Simulation summary

| compound | symmetry | method | result |
|---|---|---|---|
| rhombohedral BaLa₂Pt | R3m | BEEF-vdW | unit-cell volume (hexagonal axes, 12 atoms) 493.9 Å³ |
| wurtzite AlP | - | DFT-LDA | unit-cell volume 80.03 Å³; number of atoms in the cell 4; volume per atom 20.01 Å³ |
| RbTl2CO3F | P21/m | r²SCAN | unit-cell volume (16 atoms) 297.7 Å³ |
| hexagonal S₂W | P6₃/mmc | PET-OMat-S+D3(BJ) (machine-learned potential) | unit-cell volume 105.8 Å³; number of atoms in the cell 6; volume per atom 17.63 Å³ |
| triclinic BrMoTe₄ | P-1 | rVV10 | unit-cell volume (12 atoms) 374.7 Å³; volume per atom 31.22 Å³ |
| hexagonal AlB₆TaZr | P-6m2 | r²SCAN | unit-cell volume (9 atoms) 83.25 Å³ |
| cubic AlCu₂Ni | F-43m | GGA-PBEsol | unit-cell volume (Z = 4) 185.3 Å³ |
| hexagonal Al₃Co₄Sm₄Sn | P6₃mc | GGA-PBE | unit-cell volume 472.1 Å³; number of atoms in the cell 24 |
| rhombohedral Ag₈Ga₆Mg | R-3 | r²SCAN | unit-cell volume (hexagonal axes) 826.7 Å³; number of formula units Z 3 |
| La2ZnGa3Al4 | P-4m2 | r²SCAN+SOC | unit-cell volume (Z = 1) 203.0 Å³ |
| orthorhombic CrOsW | Imma | GGA-PBEsol | unit-cell volume (Z = 4) 166.1 Å³ |
| rhombohedral Ga₄InP₄Sb | R3m | SG4 | unit-cell volume (hexagonal axes) 676.6 Å³; number of formula units Z 3; volume per atom 22.55 Å³ |
| tetragonal Cd₇GeHg₁₆Mg₈S₃₂ | I-42m | HSEsol | unit-cell volume 3107 Å³; number of formula units Z 2; volume per atom 24.27 Å³ |
| triclinic AlGaIn₄P₄Sb₂ | P1 | r²SCAN | unit-cell volume (12 atoms) 318.4 Å³ |
| tetragonal NiTa₄ | I4/m | HSEsol | unit-cell volume (Z = 2) 163.3 Å³ |
| rhombohedral H₄NNaS | R-3m | r²SCAN+rVV10 | unit-cell volume (hexagonal axes, 42 atoms) 515.8 Å³ |
| tetragonal Ag₂Ba₂MnO₂Se₂ | I4/mmm | r²SCAN | unit-cell volume (Z = 2) 366.7 Å³; volume per atom 20.37 Å³ |
| FeCo2 | I4/mmm | r²SCAN | unit-cell volume 67.38 Å³; number of atoms in the cell 6 |
| TiBrCl | P4/nmm | DFT-LDA | unit-cell volume 122.8 Å³; number of atoms in the cell 6 |
| wurtzite-derived BeN₂Si | - | r²SCAN | unit-cell volume 133.6 Å³; number of formula units Z 4 |
| tetragonal MnRu₃Ti₄ | P4/mmm | r²SCAN | unit-cell volume 115.2 Å³; number of atoms in the cell 8 |
| orthorhombic O₈PtSn₃ | Immm | r²SCAN | unit-cell volume (Z = 2) 284.7 Å³ |
| cubic BaZr₃ | Fm-3m | GGA-PBEsol | unit-cell volume (Z = 4) 401.9 Å³; volume per atom 25.12 Å³ |
| SnGeTe2 | Pm | r²SCAN+rVV10 | unit-cell volume 120.5 Å³; number of formula units Z 1; volume per atom 30.12 Å³ |
| rhombohedral InNaSe₂ | R-3m | r²SCAN+rVV10 | unit-cell volume (hexagonal axes, 12 atoms) 283.9 Å³ |
| tetragonal CoKO₂ | P4₁2₁2 | r²SCAN+U | unit-cell volume 245.0 Å³; number of formula units Z 4 |
| Cs2TlGaH4 | Amm2 | r²SCAN | unit-cell volume (16 atoms) 396.5 Å³ |
| monoclinic Ga₄Hf₃O₁₂ | C2/m | r²SCAN | unit-cell volume (38 atoms) 458.7 Å³ |
| rhombohedral GaHfS₂ | R-3m | MS1 | unit-cell volume (hexagonal axes) 284.2 Å³; number of atoms in the cell 12 |
| orthorhombic BCoO₃ | Pbca | r²SCAN | unit-cell volume 613.6 Å³; number of formula units Z 16 |
| hexagonal BaO | P6₃mc | r²SCAN+D3(BJ)-ATM | unit-cell volume (Z = 4) 192.9 Å³; volume per atom 24.11 Å³ |
| Ti2CuAl | Pmmm | r²SCAN | unit-cell volume (Z = 2) 120.0 Å³ |